When 27R-SiC (-1% uniaxial strain along [0001]) is calculated with DFT (r2SCAN), the ε(0) is 10. In the lab, unstrained SiC (cubic) shows a static permittivity of 9.72 (298 K, from infrared).
We ran r²SCAN+U and HSE06 on the strontium iron oxide SrFe12O19 (No. 194) and found that its ε(0) is 24.
When the cesium telluride Cs2Te3 (No. 36) is calculated with r²SCAN and r²SCAN+rVV10, the ε(0) is 10.
We ran r²SCAN+D3(BJ)-ATM on MgCdZn2Te4 (R3m) and found that its ε(0) is 10.
We ran r²SCAN and HSE06 on the copper magnesium oxide CuMgO2 (No. 67) and found that its ε(0) is 12.
We ran r²SCAN+U and HSE06 on KFe3(SO4)2(OH)6 (R-3m) and found that its ε(0) is 8.
We ran DFT (r2SCAN) on half-Heusler TiPdSn (F-43m) and found that its ε(0) is 27.
When SrH2CaO2BrCl (Cm) is calculated with DFT (r2SCAN), the ε(0) is 7.